- GaN, N-site F next to Ga-site Zn: hybrid DFT (HSE06) association energy (p-type limit, EF = Ev, isolated defects minus complex) 1.20 eV, association energy (EF = Ev + Eg/2, isolated defects minus complex) 1.54 eV, association energy (n-type limit, EF = Ec, isolated defects minus complex) 0.60 eV, association energy (neutral defects, isolated defects minus complex) 3.37 eV